Computed values

1. Be2Ge2As3P (C2): DFT-r2SCAN theoretical least direct gap 1.36 eV